FePdPt2 (space group P4/mmm) by EAM (force field) → volume of the conventional unit cell (4 atoms) 55.45 Å³, volume per atom 13.86 Å³
BeAl2SiP4 (space group I-42m) by r2SCAN meta-GGA → unit cell volume 297.8 Å³, number of formula units Z 2